Task: estimate the r2SCAN+U result for Cu2BaO3 (space group Pnma).
Answer: formation energy with respect to competing phases 25 meV per atom

Q: What does HSEsol give for Au2SbSn (space group Pm)?
A: The calculated Eg is 0.00 eV.

Q: What does r2SCAN+U give for MnK6F12 (space group R-3)?
A: The saturation magnetization is 0.17 T and the spin polarization P at the Fermi energy is -100 %.

Q: What does DFT-HSE06 give for Bi2BaLi4 (space group R-3m)?
A: The calculated Eg (direct) is 1.21 eV.

Q: What does DFT-r2SCAN give for the H_i-C_O associate in cubic indium sesquioxide (remark: C_O–H_i(+7) may not be converged; C_O(+6) may not be converged)?
A: The binding energy Eb for C_O•••••• + H_i• ⇌ (C_O-H_i)••••••• (isolated defects minus complex) is -1.52 eV.

Q: What does r2SCAN + spin-orbit coupling give for AlGaFe2Mn2W2 (space group P-4m2)?
A: The magneto-crystalline anisotropy energy density K_MCA is -2.31 MJ/m³ and the magnetocrystalline energy is -0.38 meV per magnetic atom.

Task: estimate the HISS result for NiAs-type CuSn (space group P6_3/mmc) (biaxially strained by +1% in the (0001) plane) (remark: without LO-TO splitting).
Answer: highest optical phonon frequency at Γ 232 cm^-1

Task: estimate the DFT-r2SCAN result for NiPt4Cu4 (space group I4/mmm).
Answer: N(EF) with SOC 0.67 per eV per atom and E_coh with spin-orbit coupling 4.62 eV/atom

Task: estimate the DFT-PBEsol result for a (110) film of AlPd (thickness ≈ 10 Å, Zn substituted for the outermost Al).
Answer: DOS within ~0.2 eV of EF 0.334 states/eV per atom

Task: estimate the r2SCAN+rVV10 result for Sr6Sb2AsP (space group P2_1/c) (300 K).
Answer: a-axis lattice thermal conductivity 0.59 W m-1 K-1, lattice thermal conductivity along [010] 0.71 W m-1 K-1 and lattice part of the thermal conductivity along c 0.67 W m-1 K-1

Task: estimate the SevenNet-0 (machine-learned potential) result for TiNiSi4 (space group P4/mmm) (+1.6% biaxial strain in the (100) plane).
Answer: volume 15.3 A^3/atom

Q: What does r2SCAN with HSE06 band edges give for crystalline NbWC2/HfO2 (remark: a learned potential made the glass; doubtful)?
A: The Schottky barrier height for holes is 3.86 eV.

Task: estimate the DFT-r2SCAN result for Mg3Ag2Ga3 (space group Cmcm).
Answer: small-sphere absorption in water over the 400–700 nm range 11 μm²/μm³ and small-sphere absorption in water over the 700–1350 nm range 3.4 μm²/μm³

Task: estimate the r2SCAN+U result for LaCr(AsO4)2 (space group P-3m1).
Answer: electric field gradient Vzz at La -24.9 ×10²¹ V/m², electric field gradient asymmetry η at the lanthanum nucleus 0.00, size of the La NMR quadrupolar coupling CQ 124 MHz, highest La NQR frequency 26.6 MHz, electric field gradient Vzz at Cr -0.99 ×10²¹ V/m² and electric field gradient asymmetry η at the chromium nucleus 0.05

Q: What does r2SCAN+rVV10 give for ZrPuLiSe4 (space group Imma)?
A: The plasma frequency is 0.19 eV, the root-mean-square Fermi velocity is 1.51 ×10⁵ m/s, the lowest free-carrier plasma energy is 0.14 eV, the plasma frequency along the direction where it is highest is 0.23 eV and the spin polarization of the current is 97 %.

Q: What does DFT-r2SCAN give for NbCo3Ga2 (space group P4/mmm)?
A: The (ρλ)_max (worst transport axis) is 33.3 ×10⁻¹⁶ Ω m².

Q: What does GW (G0W0 from r2SCAN) give for calcite-type scandium orthoborate (space group R-3c)?
A: The calculated Eg is 7.60 eV.

Q: What does DFT-r2SCAN give for a neutral Ag vacancy (next to 10 Ag and 2 Ga) in Ag8Ga (space group I4/mmm) (27-atom cell)?
A: The mean radial shift ⟨Δr⟩ of the defect's first neighbours (negative if inward) is -0.045 Å and the displacement d_max of the most displaced host atom is 0.108 Å.

Task: estimate the r2SCAN + spin-orbit coupling result for HgLiCsF4 (space group P2_1/m).
Answer: valence-band spin splitting 0.00 meV, linear spin-splitting coefficient for holes 0.00 eV Å, spin-orbit-induced spin splitting in the conduction band 0.00 meV and spin-splitting coefficient αCB 0.00 eV Å

Q: What does DFT-r2SCAN give for Fe47LiGe16 (space group I4/mmm)?
A: The shear modulus is 73 GPa and the Young's modulus E is 190 GPa.

Q: What does DFT-r2SCAN give for 6H-CaAlSi (space group P63/mmc)?
A: The K0 is 60 GPa.

Task: estimate the DFT-r2SCAN result for Mo9Ta3W4 (space group Pm-3m) (ε_biax = +2.4% in the (110) plane, all other strains zero).
Answer: average nearest-neighbour interatomic distance 2.772 Å, shortest Mo–neighbor distance in the first coordination shell 2.763 Å and maximum first-shell Mo–neighbour separation r_max 2.840 Å

Task: estimate the DFT-HSE06 result for AlGa4As2Sb3 (space group Cm).
Answer: calculated Eg 1.03 eV

Q: What does r2SCAN+U give for CrSrKF6 (space group P-31c)?
A: The electric field gradient Vzz at K is 0.93 ×10²¹ V/m², the electric field gradient asymmetry η at the potassium nucleus is 0.00, the size of the K NMR quadrupolar coupling CQ is 1.36 MHz, the highest K NQR frequency is 0.679 MHz, the electric field gradient Vzz at Sr is 8.67 ×10²¹ V/m² and the electric field gradient asymmetry η at the strontium nucleus is 0.00.

Task: estimate the r2SCAN+rVV10 result for Cd(0001) on a TaSi2(11−21) (C40 structure) substrate.
Answer: separation work 1.71 J/m^2, θc 0 deg and equilibrium interfacial distance d0 2.28 Å

Q: What does r2SCAN with HSE06 band edges give for Pm_La in MoLa2O6 (space group I4_1/acd) (growth conditions giving the lowest defect formation energy) (remark: further charges may be stable)?
A: The formation energy in the +2 charge state with the Fermi level at the valence band maximum is -1.22 eV and the formation energy in the 0 charge state with the Fermi level at the valence band maximum is 0.07 eV.

Task: estimate the r2SCAN, corrected for spin-orbit coupling result for defect chalcopyrite HgGa2S4 (space group I-4).
Answer: calculated Eg 2.04 eV
As measured, it has a band gap of 2.84 eV (single crystal, photoelectric measurements).

Q: What does DFT-r2SCAN give for IrAg3O4 (space group P4_122)?
A: The Néel temperature is 260 K, the magnetic transition temperature (MFA) is 439 K, the asymptotic Curie temperature is 238 K, the magnon bandwidth is 210 meV, the max. magnon speed is 28 km s⁻¹ and the lowest magnon velocity is 20 km s⁻¹.

Task: estimate the DFT-r2SCAN result for Pb3Li14Rb2O14 (space group Immm).
Answer: stiffness coefficient c44 42.3 GPa, stiffness coefficient c55 57.2 GPa and stiffness coefficient c66 38.1 GPa

Task: estimate the r2SCAN with HSE06 band edges result for N on O's site in SrGa2Ge2O8 (space group P21/c) (site 4e at 0.26 0.63 0.0, in the growth that favours it most) (remark: further charges may be stable).
Answer: E_form (EF at midgap) 2.92 eV

Q: What does r2SCAN+rVV10 give for PtGe(011) on top of PbZrO3(011) (remark: this method failed a lab check: work of separation)?
A: The ideal work of separation (W_sep) is 1.26 J/m^2.

Q: What does r2SCAN+U give for In2CoTeO8 (space group Cmmm) (600 K)?
A: The a-axis lattice thermal conductivity is 5.5 W m-1 K-1, the lattice thermal conductivity along [010] is 3.8 W m-1 K-1 and the lattice part of the thermal conductivity along c is 5.0 W m-1 K-1.